* Zn2Ga3AlO8 (R-3m, No. 166): GGA-PBEsol cell volume (hexagonal axes) 427.3 Å³, number of formula units Z 3, volume per atom 10.17 Å³
* Hf5ZrGa2O2 (Amm2, No. 38): GGA-PBEsol unit cell volume 320.5 Å³, number of formula units Z 2
* InBiS (C2/m, No. 12): rVV10 unit cell volume (12 atoms) 367.3 Å³, volume per atom 30.61 Å³
* 3R graphite (C): r2SCAN+rVV10 unit cell volume (hexagonal axes, 6 atoms) 52.43 Å³
* Sn4CdTe5 (I4, No. 79): GGA-PBEsol unit cell volume 599.4 Å³, number of atoms in the cell 20, volume per atom 29.97 Å³
* HfSn3S6Te2 (P3m1): rev-vdW-DF2 unit cell volume 297.7 Å³, number of formula units Z 1
* Sr3AsN (Pm-3m, No. 221): r²SCAN conventional cell volume (Z = 1) 131.5 Å³
* Bi2TeF4 (R-3m, No. 166): r²SCAN unit-cell volume (hexagonal axes, Z = 3) 355.7 Å³, volume per atom 16.94 Å³
* HgIn2Se4 (I-4): r2SCAN+rVV10 unit cell volume 399.8 Å³, number of atoms in the cell 14, volume per atom 28.56 Å³
* rock-salt LuSe (Fm-3m, No. 225): PBE+D3 unit cell volume (8 atoms) 175.8 Å³
* BeS2 (Pa-3, No. 205): HSE unit-cell volume 167.5 Å³, number of formula units Z 4, volume per atom 13.96 Å³
* ordered BaS0.5Te0.5 (R3m, No. 160): GGA-PBEsol cell volume V (hexagonal axes, 12 atoms) 440.3 Å³
* Ta6W5Nb (Immm, No. 71): MACE-MPA-0 (machine-learned potential) cell volume (24 atoms) 415.0 Å³, volume per atom 17.29 Å³
* BaSrSnGe (Amm2, No. 38): r²SCAN volume of the unit cell 274.8 Å³, number of formula units Z 2, volume per atom 34.34 Å³
* CoAgAl5 (Cm, No. 8): MACE-MPA-0 (machine-learned potential) unit cell volume 212.6 Å³, number of formula units Z 2
* MgCaSe2 (R3m, No. 160): GAM volume of the conventional unit cell (hexagonal axes) 384.3 Å³, number of atoms in the cell 12, volume per atom 32.02 Å³